Simulation summary

According to DFT (r2SCAN), Cu3Ge2 [Pnma] has a bulk modulus B of 117 GPa.

According to r2SCAN+U, Fe2O(CO3)2 [P321] has a bulk modulus B of 11 GPa.

At the DFT (r2SCAN) level, stannite Cu2BeSnS4 shows a bulk modulus B of 81 GPa.

According to DFT (r2SCAN), La2Ti3O9 [P-1] has a bulk modulus B of 131 GPa.

At the DFT (r2SCAN) level, ScNi2B2 [I4/mmm] shows a bulk modulus B of 216 GPa.

According to LDA, Reuss's bound, as under hydrostatic pressure, MnSiO3 clinopyroxene has a bulk modulus B of 75 GPa. Measurements on it find a bulk modulus of 102 GPa (clinopyroxene P21/c).

At the DFT (r2SCAN) level, Zr2AlN [R-3m] shows a bulk modulus B of 145 GPa.

According to r2SCAN+rVV10, Po2Te3 [P3121] has a bulk modulus B of 29 GPa.

According to r2SCAN+rVV10, La4SbSeS2 [P2/m] has a bulk modulus B of 75 GPa.

According to DFT (r2SCAN), Mg3Au5 [Cmmm] has a bulk modulus B of 106 GPa.

At the DFT (r2SCAN) level, MnFeCo2 [P4/mmm] shows a bulk modulus B of 190 GPa.

According to DFT (r2SCAN), Th2Cu [I4/mcm] has a bulk modulus B of 75 GPa.

According to DFT-PBEsol, La12Ni23Rh36Be [P-6m2] has a bulk modulus B of 183 GPa.

According to r2SCAN+rVV10, PbIn2Se4 [Pnma] has a bulk modulus B of 57 GPa.

According to DFT (r2SCAN), Sc8RuSn2 [Immm] has a bulk modulus B of 74 GPa.

At the r2SCAN+U level, La2ZnMoO6 [P-1] shows a bulk modulus B of 156 GPa.

According to r2SCAN+rVV10, C5H12AlN [P21/c] has a bulk modulus B of 10 GPa.

According to DFT (r2SCAN), CoAsP [P21] has a bulk modulus B of 157 GPa.

At the r2SCAN+U level, CuRuO2 [P21/m] shows a bulk modulus B of 162 GPa.

According to rVV10, IrTeBr [Pmmn] has a bulk modulus B of 41 GPa.

At the r2SCAN+rVV10 level, Ba2HgS5 [Pnma] shows a bulk modulus B of 37 GPa.

At the DFT (r2SCAN) level, TaWSi [Pnma] shows a bulk modulus B of 253 GPa.

At the DFT (r2SCAN) level, La3Co4Zn2 [C2/m] shows a bulk modulus B of 70 GPa.

At the DFT (r2SCAN) level, TlHPO3 [P21/c] shows a bulk modulus B of 20 GPa.